Computed values

We ran DFT-r2SCAN on Na3YBr6 (sodium yttrium bromide) in P21/c and found that its volume of the conventional unit cell is 592.0 Å³ and its number of formula units Z is 2. We ran DFT-PBEsol on rock-salt GaN in Fm-3m and found that its volume of the conventional unit cell (Z = 4) is 75.30 Å³ and its volume per atom is 9.412 Å³.